Ti3NbFe4 (space group P4/mmm); r2SCAN; formation energy: -0.14 eV per atom
Zr5NbMn6 (space group Immm); r2SCAN; formation energy: -0.02 eV per atom